First-principles data

With r2SCAN, we obtain for Ga$_3$In$_6$Ag [P2$_1$/c] a cohesion energy of 2.55 eV per atom, an electronic density of states at the Fermi level N(E$_F$) of 0.39 per eV per atom, a bare electronic specific heat coefficient γ of 9.1 mJ/(mol K²) and a crystallographic density D$_x$ of 7.13 g/cm^3.

Calculations on ZrP2 [Pnma] with r2SCAN yield a convex hull distance ΔE$_{hull}$ of 0.0 meV per atom, a cohesion energy of 5.24 eV per atom, an electronic density of states at the Fermi level N(E$_F$) of 0.13 per eV per atom, a bare electronic specific heat coefficient γ of 0.90 mJ/(mol K²) and a crystallographic density D$_x$ of 5.03 g/cm^3. In the lab, it shows a density of 5.098 g/cm³ (X-ray).

With PBEsol+DMFT, we obtain for L12 Fe$_3$Ge a Sommerfeld coefficient of 136.16 mJ/(mol K²).

Calculations on Y2PdAl6 [P-3m1] with r2SCAN yield a convex hull distance ΔE$_{hull}$ of 69 meV per atom, a cohesion energy of 4.35 eV per atom, an electronic density of states at the Fermi level N(E$_F$) of 0.41 per eV per atom, a bare electronic specific heat coefficient γ of 8.73 mJ/(mol K²) and a crystallographic density D$_x$ of 4.34 g/cm^3.

Calculations on Pu$_3$PaK$_4$Te$_8$ [R$\bar{3}$m] with r²SCAN+rVV10 yield a convex hull distance ΔE$_{hull}$ of 0.0 meV per atom, a cohesion energy of 4.01 eV per atom, an electronic density of states at the Fermi level N(E$_F$) of 0.71 per eV per atom, a bare electronic specific heat coefficient γ of 26.6 mJ/(mol K²), a crystallographic density D$_x$ of 6.05 g/cm^3 and a DFT+SOC formation energy of -1.374 eV per atom.

With r2SCAN, we obtain for AlGa$_5$Co$_6$ [Cmmm] a convex hull distance ΔE$_{hull}$ of 0.0 meV per atom, a cohesion energy of 4.09 eV per atom, an electronic density of states at the Fermi level N(E$_F$) of 0.31 per eV per atom, a bare electronic specific heat coefficient γ of 8.8 mJ/(mol K²) and a crystallographic density D$_x$ of 8.71 g/cm^3.

Calculations on Al$_2$IrCo [P4/mmm] with r2SCAN yield a convex hull distance ΔE$_{hull}$ of 20 meV per atom, a cohesion energy of 5.55 eV per atom, an electronic density of states at the Fermi level N(E$_F$) of 0.19 per eV per atom, a bare electronic specific heat coefficient γ of 1.80 mJ/(mol K²), a crystallographic density D$_x$ of 10.19 g/cm^3 and a DFT+SOC formation energy of -0.782 eV per atom.

With r2SCAN, we obtain for TiNd$_2$O$_5$ [Pnma] an isochoric heat capacity C$_V$ at T = 50 K of 24.8 J/(mol K), an isochoric heat capacity C$_V$ at T = 100 K of 66.4 J/(mol K), an isochoric heat capacity C$_V$ at T = 200 K of 127.2 J/(mol K), an isochoric heat capacity C$_V$ at T = 298 K of 156.8 J/(mol K), an isochoric heat capacity C$_V$ at T = 600 K of 186.4 J/(mol K) and an isochoric heat capacity C$_V$ at T = 1000 K of 194.4 J/(mol K).

Calculations on FeMn$_3$Na$_3$S$_8$ [R$\bar{3}$m] with r2SCAN yield a convex hull distance ΔE$_{hull}$ of 57 meV per atom, a cohesion energy of 3.71 eV per atom, an electronic density of states at the Fermi level N(E$_F$) of 0.46 per eV per atom, a bare electronic specific heat coefficient γ of 16.4 mJ/(mol K²) and a crystallographic density D$_x$ of 3.17 g/cm^3.

With LDA, we obtain for rock-salt RbH [Fm$\bar{3}$m] (remark: doubtful) a mean coefficient of linear thermal expansion at room temperature of 29.12 ppm/°C, an average Grüneisen parameter at room temperature of 0.995, a C$_p$(300 K) of 38.90 J/(mol K) and a third-law entropy at 298.15 K of 60.64 J/(mol K).

With r²SCAN+U, we obtain for MoGaO$_4$ [I4$_1$md] an isochoric heat capacity C$_V$ at T = 50 K of 10.2 J/(mol K), an isochoric heat capacity C$_V$ at T = 100 K of 38.4 J/(mol K), an isochoric heat capacity C$_V$ at T = 200 K of 84.0 J/(mol K), an isochoric heat capacity C$_V$ at T = 298 K of 109.8 J/(mol K), an isochoric heat capacity C$_V$ at T = 600 K of 136.8 J/(mol K) and an isochoric heat capacity C$_V$ at T = 1000 K of 144.6 J/(mol K).

With PBEsol+DMFT, we obtain for PtPdCr$_6$N$_2$ [Fm$\bar{3}$m] a Sommerfeld coefficient of 75.39 mJ/(mol K²).